Computed values

crystal & space group & functional & result \\
\hline
Ti4NiAu & P4/mmm & r²SCAN & energy above the ground-state hull 64 meV atom⁻¹; energy of cohesion 4.80 eV/atom; N(E_F) 0.63 per eV per atom; unrenormalised electronic heat capacity coefficient 8.88 mJ/(mol K²); calculated density 7.87 g/cm³; formation energy with SOC -0.339 eV/atom \\
Nb₂Rh₄Zn₃ & C2/m & r²SCAN & energy above the ground-state hull 55 meV atom⁻¹; energy of cohesion 4.84 eV/atom; N(E_F) 0.38 per eV per atom; unrenormalised electronic heat capacity coefficient 8.19 mJ/(mol K²); calculated density 10.11 g/cm³ \\
Ti₃InO & Cmcm & r²SCAN & energy above the ground-state hull 26 meV atom⁻¹; energy of cohesion 5.13 eV/atom; N(E_F) 0.53 per eV per atom; unrenormalised electronic heat capacity coefficient 6.25 mJ/(mol K²); calculated density 6.13 g/cm³ \\
MnCoGe & P4/nmm & r²SCAN & energy above the ground-state hull 45 meV atom⁻¹; energy of cohesion 4.14 eV/atom; N(E_F) 0.47 per eV per atom; unrenormalised electronic heat capacity coefficient 3.30 mJ/(mol K²); calculated density 7.53 g/cm³ \\
BaPtBiAs & Cmcm & r2SCAN+rVV10 & energy above the ground-state hull 39 meV atom⁻¹; energy of cohesion 4.34 eV/atom; N(E_F) 0.38 per eV per atom; unrenormalised electronic heat capacity coefficient 3.56 mJ/(mol K²); calculated density 9.65 g/cm³; formation energy with SOC -0.814 eV/atom \\
Y₃MgAl₈ & R3m & r²SCAN & energy above the ground-state hull 23 meV atom⁻¹; energy of cohesion 4.00 eV/atom; N(E_F) 0.61 per eV per atom; unrenormalised electronic heat capacity coefficient 17.3 mJ/(mol K²); calculated density 3.55 g/cm³ \\
Nb₄Co₄Si₇ & I4/mmm & r²SCAN & energy above the ground-state hull 0.0 meV atom⁻¹; energy of cohesion 5.79 eV/atom; N(E_F) 0.50 per eV per atom; unrenormalised electronic heat capacity coefficient 17.7 mJ/(mol K²); calculated density 6.92 g/cm³ \\
Ta₆WRh & I4/mmm & r²SCAN & energy above the ground-state hull 15 meV atom⁻¹; energy of cohesion 7.84 eV/atom; N(E_F) 0.58 per eV per atom; unrenormalised electronic heat capacity coefficient 10.88 mJ/(mol K²); calculated density 16.64 g/cm³; formation energy with SOC -0.200 eV/atom \\
PbSe₃ & Pnma & r2SCAN+rVV10 & energy above the ground-state hull 99 meV atom⁻¹; energy of cohesion 3.04 eV/atom; N(E_F) 0.013 per eV per atom; unrenormalised electronic heat capacity coefficient 0.12 mJ/(mol K²); calculated density 6.48 g/cm³; formation energy with SOC -0.186 eV/atom \\
TaVMoRu & P4mm & r²SCAN & energy above the ground-state hull 50 meV atom⁻¹; energy of cohesion 6.45 eV/atom; N(E_F) 0.34 per eV per atom; unrenormalised electronic heat capacity coefficient 3.16 mJ/(mol K²); calculated density 11.83 g/cm³; formation energy with SOC -0.317 eV/atom \\
MoPt₂GeSi₂ & Pmc2₁ & r²SCAN & energy above the ground-state hull 5 meV atom⁻¹; energy of cohesion 5.59 eV/atom; N(E_F) 0.20 per eV per atom; unrenormalised electronic heat capacity coefficient 2.76 mJ/(mol K²); calculated density 11.27 g/cm³; formation energy with SOC -0.534 eV/atom \\
Mn₂GaAl & P4/mmm & r²SCAN & energy above the ground-state hull 0.0 meV atom⁻¹; energy of cohesion 3.51 eV/atom; N(E_F) 0.33 per eV per atom; unrenormalised electronic heat capacity coefficient 3.16 mJ/(mol K²); calculated density 6.14 g/cm³ \\